Calculations on KCo4Sb12 (Im-3) with DFT-r2SCAN yield a net moment of 1.00 μB/formula unit.
With DFT-r2SCAN, we obtain for LuMoC2 (R-3m) a net magnetic moment per formula unit of 0.00 μB.
Calculations on Ba2RuTaO6 (Fm-3m, #225) with DFT-PBE yield a total magnetic moment of 0.99 μB per formula unit.
With r2SCAN+U, we obtain for ZnCo(SeO3)2 (P21) a magnetic moment of 0.00 μB/formula unit.